DFT results

BiNiTe (Pmn2_1)
functional: r2SCAN+rVV10
unit-cell volume (Z = 2): 137.8 Å³

Hf4Ni4PbSi3 (P-43m)
functional: SevenNet-0 (machine-learned potential)
unit-cell volume: 206.2 Å³
number of formula units Z: 1
volume per atom: 17.18 Å³